Calculated properties

When the (10-10) surface of NiPt3 (P63/mmc) (ending in NiPt over 2 Pt) is calculated with r²SCAN, the surface energy is 1.66 J/m2. When an YCoAl2(100) slab (Cmcm) (YCoAl2 termination above YCoAl2) is calculated with r²SCAN, the surface energy is 1.81 J/m2. We ran r²SCAN on a cubic germanium telluride(111) slab (remark: perhaps lowered by a distortion) and found that its surface energy is 0.22 J/m2. When a Heusler Fe2TiSi(111) slab (NM calculation) is calculated with r²SCAN (remark: may be polar), the surface energy is 3.51 J/m2. We ran r²SCAN+rVV10 on a Ta2NiSe6(0001) slab (P-3m1) and found that its surface energy is 0.19 J/m2. When a Ba4InO(001) slab (I41/a) (4.5 Å thick) is calculated with r²SCAN, the surface energy is 0.34 J/m2. When the (0001) surface of ZnMoN2 (P63mc) is calculated with r²SCAN, the surface energy is 2.19 J/m2. We ran r²SCAN on the (110) surface of rock-salt YAs (Fm-3m) (ending in half a plane of YAs over YAs) and found that its surface energy is 1.15 J/m2. When a LaPtAuGa2(110) slab (P4/nmm) (6.6 Å thick) is calculated with PET-OMAD-S (machine-learned potential), the surface energy is 1.02 J/m2. We ran HISS on a Ti2Ge(101) slab (I4/mcm) (15.6 Å thick) (remark: doubtful: it includes the strain energy of another functional's geometry) and found that its surface energy is 2.07 J/m2. We ran r²SCAN on the (10-10) surface of GdCuGe (P63/mmc) (ending in half a plane of Gd over CuGe) and found that its surface energy is 1.77 J/m2. We ran r²SCAN on a Si3As4O12(20-3) slab (C2) and found that its surface energy is 0.67 J/m2. We ran r²SCAN on an ordered GeTe0.5Se0.5(10-17) slab (R3m) and found that its surface energy is 0.24 J/m2. When a Mg3Ag4(101) slab (I4/mmm) (half a layer of Mg termination above Mg and Ag) is calculated with r²SCAN, the surface energy is 1.12 J/m2. When a Ti3H2(013) slab (Immm) is calculated with r²SCAN, the surface energy is 1.76 J/m2. We ran HSE on the (100) surface of Ta5Pt (C2/m) (19.3 Å film) (remark: doubtful: it includes the strain energy of another functional's geometry) and found that its surface energy is 3.72 J/m2. We ran r²SCAN on the (31-2) surface of Bi2MnS4 (C2/m) (ending in S over Bi, S and BiS2) and found that its surface energy is 0.33 J/m2. When a Ni2AuSn4(01-12) slab (R-3m) (Sn termination above NiSn) is calculated with r²SCAN, the surface energy is 1.03 J/m2. When the (110) surface of Ta2WRu (Fm-3m) is calculated with r²SCAN, the surface energy is 3.13 J/m2. We ran r²SCAN+D4 on the (102) surface of ScAsTe (Pnma) (remark: may be polar) and found that its surface energy is 0.74 J/m2. When a Mg3PtGa3Ge2(10-10) slab (P-62m) (17.5 Å thick) is calculated with r²SCAN+D3(BJ), the surface energy is 1.07 J/m2. We ran r²SCAN on a LaAu3In4(100) slab (P4/mmm) and found that its surface energy is 0.82 J/m2. We ran r²SCAN+rVV10 on an indium(III) selenide(010) slab (Cc) (In termination above Se) and found that its surface energy is 0.54 J/m2. We ran r²SCAN on a LiAsTeO6(0001) slab (P-31c) (remark: may be polar) and found that its surface energy is 0.99 J/m2. When the (100) surface of LiY2AlB8 (Amm2) is calculated with GGA-PBEsol, the surface energy is 2.31 J/m2. When a Ni3RhGa4(01-12) slab (R3) (NM calculation) is calculated with r²SCAN, the surface energy is 1.63 J/m2. We ran r²SCAN+rVV10 on a PbYBiZrO6(001) slab (P4bm) (remark: may be polar) and found that its surface energy is 0.42 J/m2. We ran r²SCAN on a GeW2O8(010) slab (P2/c) and found that its surface energy is 0.40 J/m2. When an ordered In0.2Al0.8P(110) slab (I-4) is calculated with r²SCAN+rVV10, the surface energy is 1.38 J/m2. When an ordered In0.75Al0.25As(101) slab (I-42m) is calculated with r²SCAN, the surface energy is 0.85 J/m2. We ran HSE on a HfCu2Si2(100) slab (I4/mmm) (7.4 Å thick) (remark: doubtful: it includes the strain energy of another functional's geometry) and found that its surface energy is 1.89 J/m2. We ran MACE-MPA-0 (machine-learned potential) on a TiVInC(11-20) slab (P63mc) (7.6 Å thick) and found that its surface energy is 2.05 J/m2.